First-principles data

When Ti₄GeSi₇ (space group P4mm, tetragonal) is calculated with r2SCAN+SOC, the cell volume V is 171.8 Å³ and the number of atoms in the cell is 12.
When MnFeF₆ (space group P-3, trigonal) is calculated with HSE06, the unit-cell volume (Z = 3) is 370.3 Å³ and the volume per atom is 15.43 Å³.
We ran HSE06 on Fe₂Ga₂Si (space group C2/m, monoclinic) (remark: doubtful: the cells may be in different spin or electronic states, so their differences needn't come from the stated change) and found that its volume of the unit cell (Z = 2) is 127.4 Å³ and its volume per atom is 12.74 Å³.
We ran r2SCAN on NdAlSi₂ (space group P-3m1, trigonal) and found that its cell volume V (Z = 2) is 166.5 Å³.
When A-La₂O₃ is calculated with r2SCAN0, the unit-cell volume is 81.15 Å³, the number of atoms in the cell is 5 and the volume per atom is 16.23 Å³.
When GaPS₂Se₂ (space group C2, monoclinic) is calculated with WC, the volume of the conventional unit cell (12 atoms) is 285.2 Å³.
We ran LDA on Cd2Hg3Te5 (space group I-4m2) and found that its volume of the unit cell is 668.8 Å³ and its number of atoms in the cell is 20.
We ran PBEsol on VAu (space group P2/m, monoclinic) and found that its cell volume V (Z = 3) is 88.85 Å³.
We ran PBE on Fe₂Cu₂InAl (space group P-6m2, hexagonal) and found that its volume of the conventional unit cell is 84.19 Å³ and its number of atoms in the cell is 6.
When LaPt4Zn2Al (space group R-3m) is calculated with r2SCAN, the unit cell volume (hexagonal axes, 24 atoms) is 419.5 Å³.
We ran r2SCAN+rVV10 on Ca2La3Si3 (space group P63/mcm) and found that its unit cell volume (16 atoms) is 457.4 Å³.
We ran r2SCAN on TiNi2Al (space group P4/mmm) and found that its unit-cell volume is 50.74 Å³ and its number of atoms in the cell is 4.
We ran PBEsol on Pd₂GeSi (space group Pmc2₁, orthorhombic) and found that its volume of the unit cell (8 atoms) is 121.6 Å³.
We ran r2SCAN on Ta₄PtC₂ (space group Cmcm, orthorhombic) and found that its volume of the unit cell is 392.6 Å³, its number of formula units Z is 4 and its volume per atom is 14.02 Å³.
We ran PBEsol on Mg2LaTaO6 (space group P4/mmm) and found that its volume of the conventional unit cell is 151.9 Å³ and its number of formula units Z is 1.
We ran PBEsol on PtO₂ (space group Pa-3, cubic) and found that its unit cell volume is 118.6 Å³ and its number of formula units Z is 4.
We ran r2SCAN on Sr₂IrPd₃Sn₄ (space group P-4m2, tetragonal) and found that its unit cell volume is 229.2 Å³ and its number of formula units Z is 1.
We ran MACE-MPA-0 (machine-learned potential) on Sn₇Ge₃C₂ (space group P3m1, trigonal) and found that its unit-cell volume is 332.9 Å³ and its number of formula units Z is 1.
We ran r2SCAN on Li₂BaSrSb₂ (space group Pmc2₁, orthorhombic) and found that its conventional cell volume (12 atoms) is 352.6 Å³.
When Ru4HfNbSi4 (space group P4/mmm) is calculated with PET-OMat-S (machine-learned potential), the cell volume (10 atoms) is 153.3 Å³.
When GaAuBi2 (space group R3m) is calculated with PET-MAD-S 1.6 (machine-learned potential), the conventional cell volume (hexagonal axes, 12 atoms) is 384.4 Å³.
We ran r2SCAN on Hf₂Te (space group P4/nmm, tetragonal) and found that its unit cell volume is 152.4 Å³ and its number of atoms in the cell is 6.
When Mg₈Ru₄Al₃In (space group Imm2, orthorhombic) is calculated with r2SCAN, the unit cell volume is 573.8 Å³, the number of atoms in the cell is 32 and the volume per atom is 17.93 Å³.
We ran r2SCAN on HfVS₄ (space group P2₁/m, monoclinic) and found that its unit-cell volume (12 atoms) is 220.2 Å³.
We ran LDA on CuAu-I-type NiMn and found that its volume of the conventional unit cell is 22.61 Å³ and its number of atoms in the cell is 2.
We ran r2SCAN+rVV10 on K₆H₂Cl₃F (space group C2/m, monoclinic) and found that its cell volume V (Z = 2) is 610.1 Å³.
We ran r2SCAN on Y3Ga3Al2O12 (space group Ia-3d) and found that its volume of the unit cell (Z = 8) is 1797 Å³.
We ran r2SCAN on ZrIr (space group P4/mmm, tetragonal) and found that its unit cell volume (Z = 1) is 35.39 Å³ and its volume per atom is 17.69 Å³.
We ran MACE-MPA-0 (machine-learned potential) on Ti₆IrCu (space group Pm-3, cubic) and found that its unit-cell volume is 123.5 Å³ and its number of atoms in the cell is 8.
We ran r2SCAN+rVV10 on Cu2GaAlSe4 (space group I-4) and found that its unit cell volume (16 atoms) is 343.0 Å³ and its volume per atom is 21.44 Å³.
We ran PBEsol on CaAuAs (space group P-6m2, hexagonal) and found that its unit cell volume is 66.69 Å³ and its number of formula units Z is 1.
We ran MS1 on Pt₂Zn₂Ga (space group P-3m1, trigonal) and found that its cell volume is 79.76 Å³ and its number of atoms in the cell is 5.